Simulation summary

| compound | symmetry | theory | result |
|---|---|---|---|
| BaMg2In2 | P4/mmm | DFT (r2SCAN) | E_hull 51 meV/atom; cohesive energy (E_coh) 2.42 eV per atom; Fermi-level density of states 0.46 per eV per atom; bare linear specific-heat coefficient γb 5.40 mJ/(mol K²); density 4.56 g/cm^3 |
| Pd4Au4Zn | I4/mmm | DFT (r2SCAN) | E_hull 48 meV/atom; cohesive energy (E_coh) 3.70 eV per atom; Fermi-level density of states 0.34 per eV per atom; bare linear specific-heat coefficient γb 7.29 mJ/(mol K²); density 14.86 g/cm^3; spin-orbit-corrected formation energy per atom -0.200 eV per atom |
| Ti2Cr3Fe | R-3m | DFT (r2SCAN) | E_hull 137 meV/atom; cohesive energy (E_coh) 4.02 eV per atom; Fermi-level density of states 0.58 per eV per atom; bare linear specific-heat coefficient γb 8.16 mJ/(mol K²); density 6.37 g/cm^3 |
| Ce3Rh4Si4 | Immm | DFT (r2SCAN) | E_hull 3 meV/atom; cohesive energy (E_coh) 5.83 eV per atom; Fermi-level density of states 1.02 per eV per atom; bare linear specific-heat coefficient γb 26.5 mJ/(mol K²); density 7.61 g/cm^3 |
| Ca2Mn2O5 | Cm | r2SCAN+U | E_hull 70 meV/atom; Fermi-level density of states 0.06 per eV per atom; bare linear specific-heat coefficient γb 1.35 mJ/(mol K²); density 4.05 g/cm^3 |
| MnPd3Au2 | Cmmm | DFT (r2SCAN) | E_hull 0.0 meV/atom; cohesive energy (E_coh) 4.04 eV per atom; Fermi-level density of states 0.33 per eV per atom; bare linear specific-heat coefficient γb 4.68 mJ/(mol K²); density 13.5 g/cm^3; spin-orbit-corrected formation energy per atom -0.320 eV per atom |
| Cu7Zn3 | C2/m | DFT (r2SCAN) | E_hull 2 meV/atom; cohesive energy (E_coh) 3.25 eV per atom; Fermi-level density of states 0.28 per eV per atom; bare linear specific-heat coefficient γb 6.5 mJ/(mol K²); density 8.85 g/cm^3 |
| Ba2PdZn3Ga4 | P-4m2 | DFT (r2SCAN) | E_hull 53 meV/atom; cohesive energy (E_coh) 2.84 eV per atom; Fermi-level density of states 0.39 per eV per atom; bare linear specific-heat coefficient γb 9.1 mJ/(mol K²); density 6.50 g/cm^3 |
| V2Cr13 | P-1 | DFT (r2SCAN) | E_hull 14 meV/atom; cohesive energy (E_coh) 3.63 eV per atom; Fermi-level density of states 0.51 per eV per atom; bare linear specific-heat coefficient γb 17.8 mJ/(mol K²); density 6.65 g/cm^3 |
| SrCaAl | Pnma | DFT (r2SCAN) | E_hull 48 meV/atom; cohesive energy (E_coh) 2.64 eV per atom; Fermi-level density of states 0.73 per eV per atom; bare linear specific-heat coefficient γb 5.19 mJ/(mol K²); density 2.45 g/cm^3 |
| Hf3Ni2Pt2As4 | Pm | DFT (r2SCAN) | E_hull 79 meV/atom; cohesive energy (E_coh) 5.48 eV per atom; Fermi-level density of states 0.23 per eV per atom; bare linear specific-heat coefficient γb 6.1 mJ/(mol K²); density 11.94 g/cm^3; spin-orbit-corrected formation energy per atom -0.812 eV per atom |
| MgZrCoRh | F-43m | DFT (r2SCAN) | E_hull 62 meV/atom; cohesive energy (E_coh) 4.85 eV per atom; Fermi-level density of states 0.39 per eV per atom; bare linear specific-heat coefficient γb 3.64 mJ/(mol K²); density 7.36 g/cm^3 |
| NbFe4Ni | F-43m | DFT (r2SCAN) | E_hull 123 meV/atom; cohesive energy (E_coh) 4.91 eV per atom; Fermi-level density of states 0.52 per eV per atom; bare linear specific-heat coefficient γb 7.38 mJ/(mol K²); density 8.23 g/cm^3 |
| Ba3Ga8Sn3 | C2/m | DFT (r2SCAN) | E_hull 121 meV/atom; cohesive energy (E_coh) 3.15 eV per atom; Fermi-level density of states 0.33 per eV per atom; bare linear specific-heat coefficient γb 11.1 mJ/(mol K²); density 6.19 g/cm^3; spin-orbit-corrected formation energy per atom -0.391 eV per atom |
| WFe4Rh | F-43m | DFT (r2SCAN) | E_hull 179 meV/atom; cohesive energy (E_coh) 5.28 eV per atom; Fermi-level density of states 0.61 per eV per atom; bare linear specific-heat coefficient γb 8.64 mJ/(mol K²); density 11.31 g/cm^3; spin-orbit-corrected formation energy per atom 0.074 eV per atom |
| Sr3Pt2Ga4 | C2/m | DFT (r2SCAN) | E_hull 44 meV/atom; cohesive energy (E_coh) 3.89 eV per atom; Fermi-level density of states 0.60 per eV per atom; bare linear specific-heat coefficient γb 12.60 mJ/(mol K²); density 6.99 g/cm^3; spin-orbit-corrected formation energy per atom -0.754 eV per atom |
| SrY4Te6 | Cmcm | r2SCAN+rVV10 | E_hull 31 meV/atom; cohesive energy (E_coh) 4.83 eV per atom; Fermi-level density of states 0.33 per eV per atom; bare linear specific-heat coefficient γb 8.7 mJ/(mol K²); density 5.71 g/cm^3; spin-orbit-corrected formation energy per atom -1.697 eV per atom |
| CaLaPd2In4 | Amm2 | DFT (r2SCAN) | E_hull 0.0 meV/atom; cohesive energy (E_coh) 3.72 eV per atom; Fermi-level density of states 0.44 per eV per atom; bare linear specific-heat coefficient γb 8.40 mJ/(mol K²); density 7.58 g/cm^3 |
| TiVP | Pnma | DFT (r2SCAN) | E_hull 0.0 meV/atom; cohesive energy (E_coh) 5.43 eV per atom; Fermi-level density of states 0.43 per eV per atom; bare linear specific-heat coefficient γb 3.03 mJ/(mol K²); density 5.34 g/cm^3 |
| Na3InBi2 | P21/c | r2SCAN+rVV10 | E_hull 0.0 meV/atom; cohesive energy (E_coh) 2.28 eV per atom; Fermi-level density of states 0.003 per eV per atom; bare linear specific-heat coefficient γb 0.036 mJ/(mol K²); density 5.61 g/cm^3; spin-orbit-corrected formation energy per atom -0.420 eV per atom |
| SrAu4Sn6 | I-42m | DFT (r2SCAN) | E_hull 76 meV/atom; cohesive energy (E_coh) 3.43 eV per atom; Fermi-level density of states 0.28 per eV per atom; bare linear specific-heat coefficient γb 7.3 mJ/(mol K²); density 9.21 g/cm^3; spin-orbit-corrected formation energy per atom -0.251 eV per atom |
| Y3PtIn3Sn2 | P-62m | DFT (r2SCAN) | E_hull 24 meV/atom; cohesive energy (E_coh) 4.32 eV per atom; Fermi-level density of states 0.49 per eV per atom; bare linear specific-heat coefficient γb 10.44 mJ/(mol K²); density 7.90 g/cm^3; spin-orbit-corrected formation energy per atom -0.793 eV per atom |
| Ni5Ga2Te4 | P-3m1 | r2SCAN+rVV10 | E_hull 74 meV/atom; cohesive energy (E_coh) 3.93 eV per atom; Fermi-level density of states 0.50 per eV per atom; bare linear specific-heat coefficient γb 13.1 mJ/(mol K²); density 8.07 g/cm^3; spin-orbit-corrected formation energy per atom -0.236 eV per atom |
| CaAg5In | I-4m2 | DFT (r2SCAN) | E_hull 5 meV/atom; cohesive energy (E_coh) 2.88 eV per atom; Fermi-level density of states 0.41 per eV per atom; bare linear specific-heat coefficient γb 6.72 mJ/(mol K²); density 8.16 g/cm^3 |
| Sr3Cu2Zn4 | P-6m2 | DFT (r2SCAN) | E_hull 29 meV/atom; cohesive energy (E_coh) 2.29 eV per atom; Fermi-level density of states 0.61 per eV per atom; bare linear specific-heat coefficient γb 13.05 mJ/(mol K²); density 4.96 g/cm^3 |
| Hf2GaTe | Cmcm | r2SCAN+rVV10 | E_hull 0.0 meV/atom; cohesive energy (E_coh) 5.48 eV per atom; Fermi-level density of states 0.30 per eV per atom; bare linear specific-heat coefficient γb 2.84 mJ/(mol K²); density 10.68 g/cm^3; spin-orbit-corrected formation energy per atom -0.750 eV per atom |
| Fr2SbBr6 | Fm-3m | r2SCAN+rVV10 | E_hull 0.0 meV/atom; Fermi-level density of states 0.41 per eV per atom; bare linear specific-heat coefficient γb 8.64 mJ/(mol K²); density 5.40 g/cm^3; spin-orbit-corrected formation energy per atom -1.295 eV per atom |
| NiCuSn2 | Pmma | DFT (r2SCAN) | E_hull 97 meV/atom; cohesive energy (E_coh) 3.79 eV per atom; Fermi-level density of states 0.43 per eV per atom; bare linear specific-heat coefficient γb 4.04 mJ/(mol K²); density 8.23 g/cm^3; spin-orbit-corrected formation energy per atom -0.019 eV per atom |
| Sr2RuRh3Si4 | P-4m2 | DFT (r2SCAN) | E_hull 0.0 meV/atom; cohesive energy (E_coh) 5.42 eV per atom; Fermi-level density of states 0.30 per eV per atom; bare linear specific-heat coefficient γb 7.1 mJ/(mol K²); density 6.41 g/cm^3 |
| ZrNb2Al | Cmcm | DFT (r2SCAN) | E_hull 65 meV/atom; cohesive energy (E_coh) 5.76 eV per atom; Fermi-level density of states 1.02 per eV per atom; bare linear specific-heat coefficient γb 9.64 mJ/(mol K²); density 6.63 g/cm^3 |
| Tl2RhW3O12 | C2/m | DFT (r2SCAN) | E_hull 70 meV/atom; cohesive energy (E_coh) 5.58 eV per atom; Fermi-level density of states 0.04 per eV per atom; bare linear specific-heat coefficient γb 1.6 mJ/(mol K²); density 7.78 g/cm^3; spin-orbit-corrected formation energy per atom -1.799 eV per atom |
| CaCo4Sn2Ge4 | I-42m | DFT (r2SCAN) | E_hull 34 meV/atom; cohesive energy (E_coh) 4.10 eV per atom; Fermi-level density of states 0.38 per eV per atom; bare linear specific-heat coefficient γb 9.8 mJ/(mol K²); density 7.45 g/cm^3; spin-orbit-corrected formation energy per atom -0.191 eV per atom |